DFT (PBEsol) predicts that AgHV2O6 [R3] has a unit cell volume (hexagonal axes, 30 atoms) of 313.1 Å³.
DFT (PBEsol) gives GeSi₇ [Amm2] a cell volume of 325.7 Å³ and a number of formula units Z of 2.
SevenNet-0 (machine-learned potential) gives YScAl2N4 [C2] a volume of the unit cell (Z = 4) of 357.0 Å³.
rev-vdW-DF2 predicts that 1T-PtSe2 [P-3m1] has a cell volume of 63.96 Å³, a number of formula units Z of 1 and a volume per atom of 21.32 Å³.
r2SCAN+SOC gives Ta₂V₂WRu [P4mm] a conventional cell volume (6 atoms) of 91.40 Å³ and a volume per atom of 15.23 Å³.
PET-OMat-S (machine-learned potential) predicts that Ge₂SeS₃ [Pmc2₁] has a unit cell volume of 254.1 Å³ and a number of atoms in the cell of 12.
r2SCAN meta-GGA predicts that YFe₂B₂ [I4/mmm] has a unit cell volume of 119.2 Å³, a number of formula units Z of 2 and a volume per atom of 11.92 Å³.
r2SCAN meta-GGA predicts that LiAuSb [F-43m] has a cell volume of 253.2 Å³ and a number of atoms in the cell of 12.
r2SCAN meta-GGA gives Ca2CuFeN2 [P42/mcm] a unit cell volume of 184.9 Å³ and a number of atoms in the cell of 12.
DFT (PBEsol) predicts that CdMgS₂ [P4/mmm] has a unit cell volume (4 atoms) of 75.05 Å³.
PET-MAD-S 1.6 (machine-learned potential) predicts that HfNbAlC [P-6m2] has a unit cell volume of 123.2 Å³ and a number of atoms in the cell of 8.
r2SCAN meta-GGA gives V₂MoC₃ [P6₃/mmc] a volume of the conventional unit cell of 113.9 Å³ and a number of formula units Z of 2.
r2SCAN meta-GGA predicts that Fe₁₃In₃ [Amm2] has a volume of the conventional unit cell of 431.4 Å³ and a number of formula units Z of 2.
r2SCAN meta-GGA gives PbReO₃ [Pm-3m] a unit cell volume (5 atoms) of 64.00 Å³.
r2SCAN meta-GGA predicts that Ir₇Al [Fm-3m] has a volume of the conventional unit cell of 451.5 Å³ and a number of formula units Z of 4.
r2SCAN meta-GGA predicts that EuMn₂O₅ [Pbam] has a cell volume of 358.7 Å³ and a number of atoms in the cell of 32.
DFT-LDA predicts that Zr₂InS₃ [P-3m1] has a conventional cell volume of 121.2 Å³ and a number of formula units Z of 1.
HSE06 hybrid DFT gives GdYBi [I4/mmm] a conventional cell volume of 359.2 Å³ and a number of atoms in the cell of 12.
r2SCAN+rVV10 predicts that Ca₃AuSb [P2₁/m] has a unit cell volume of 291.0 Å³ and a number of formula units Z of 2.
r2SCAN meta-GGA predicts that PbOSe [P2₁3] has a unit cell volume of 234.4 Å³ and a number of atoms in the cell of 12.
DFT (PBE) gives rhombohedral lanthanum ferrite [R-3c] a unit-cell volume (hexagonal axes, Z = 6) of 368.5 Å³.
r2SCAN+rVV10 predicts that K₃VSe₄ [I-42m] has a cell volume (Z = 2) of 620.8 Å³.
PET-MAD-S 1.6 (machine-learned potential) predicts that Y₂NBi [P4/nmm] has a unit-cell volume of 186.2 Å³ and a number of formula units Z of 2.
r2SCAN+U+rVV10 gives MnTcO₃ [Pnma] a unit cell volume of 213.0 Å³ and a number of atoms in the cell of 20.